Calculated properties

Ba3FeS5 [Pnma] / HSE06 / calculated band gap in one spin channel 2.61 eV